Q: What does DFT (PBEsol) give for monoclinic Sc4AlSeS2 (P2/m, monoclinic)?
A: The volume of the unit cell is 149.6 Å³ and the number of formula units Z is 1.

Q: What does r2SCAN meta-GGA give for Pr3In2Sn3 (Cmcm)?
A: The volume of the unit cell is 902.7 Å³ and the number of atoms in the cell is 32.

Task: estimate the DFT (PBEsol) result for In2SbTe (P4/mmm).
Answer: volume of the unit cell 112.9 Å³ and number of atoms in the cell 4

Task: estimate the r2SCAN+rVV10 result for CdAt2 (R-3m).
Answer: volume of the unit cell (hexagonal axes, Z = 3) 348.6 Å³

Q: What does rVV10 give for D024 ZrPd3?
A: The volume of the unit cell (16 atoms) is 267.8 Å³.

Task: estimate the r2SCAN meta-GGA result for Sr2CrWO6 (I4/m).
Answer: volume of the unit cell (20 atoms) 240.0 Å³

Task: estimate the r2SCAN+rVV10 result for triclinic Ni2TeS2 (P-1, triclinic).
Answer: volume of the unit cell (80 atoms) 1448 Å³

Task: estimate the PBE+U result for Gd2Si3N4O3 (P-421m).
Answer: volume of the unit cell 295.9 Å³ and number of atoms in the cell 24

Task: estimate the DFT-LDA result for hexagonal B2NAs (P-6m2, hexagonal).
Answer: volume of the unit cell (4 atoms) 51.25 Å³

Task: estimate the PET-OMat-S (machine-learned potential) result for Ga5N2PAs2 (R3m).
Answer: volume of the unit cell (hexagonal axes, 30 atoms) 543.2 Å³

Q: What does DFT-LDA give for tetragonal zinc silicate (I-42m, tetragonal)?
A: The volume of the unit cell is 167.0 Å³ and the number of formula units Z is 2.

Task: estimate the r2SCAN meta-GGA result for hexagonal Ti2SiC (P63/mmc, hexagonal).
Answer: volume of the unit cell 102.9 Å³ and number of formula units Z 2

Q: What does DFT (PBE) give for tetragonal Ta5Os2Al (I4/mmm, tetragonal)?
A: The volume of the unit cell is 535.4 Å³ and the number of atoms in the cell is 32.

Task: estimate the DFT-LDA result for B1 rubidium chloride.
Answer: volume of the unit cell 263.0 Å³, number of formula units Z 4 and volume per atom 32.87 Å³

Q: What does PET-MAD-S 1.6 (machine-learned potential) give for monoclinic Pb5Ge4Si7 (Pm, monoclinic)?
A: The volume of the unit cell (16 atoms) is 421.4 Å³.

Q: What does r2SCAN+rVV10 give for orthorhombic Cs2AsP2 (Fmmm, orthorhombic)?
A: The volume of the unit cell (Z = 8) is 1450 Å³ and the volume per atom is 36.24 Å³.

Task: estimate the r2SCAN meta-GGA result for monoclinic In6P3Sb2As (C2/m, monoclinic).
Answer: volume of the unit cell (24 atoms) 565.1 Å³

Q: What does DFT (PBEsol) give for orthorhombic ZrCr2Se (Cmcm, orthorhombic) (remark: not the ground state; doubtful)?
A: The volume of the unit cell (Z = 4) is 238.6 Å³.

Q: What does r2SCAN+D3(BJ)-ATM give for rhombohedral CaPdGaGe (R3m, rhombohedral)?
A: The volume of the unit cell (hexagonal axes, 12 atoms) is 247.6 Å³.

Task: estimate the r2SCAN meta-GGA result for cubic K3SeF (Pm-3m, cubic).
Answer: volume of the unit cell 132.3 Å³ and number of formula units Z 1

Q: What does r2SCAN+rVV10 give for orthorhombic ordered ZnS0.75Te0.25 (Pmm2, orthorhombic)?
A: The volume of the unit cell (8 atoms) is 174.2 Å³ and the volume per atom is 21.77 Å³.

Q: What does r2SCAN+rVV10 give for orthorhombic Rb2PtP2 (Cmcm, orthorhombic)?
A: The volume of the unit cell (20 atoms) is 562.8 Å³.

Q: What does r2SCAN meta-GGA give for tetragonal BaPd9Ge2 (I41/amd, tetragonal)?
A: The volume of the unit cell (48 atoms) is 818.9 Å³.

Task: estimate the r2SCAN meta-GGA result for MnP-type rhodium germanide.
Answer: volume of the unit cell 121.0 Å³ and number of atoms in the cell 8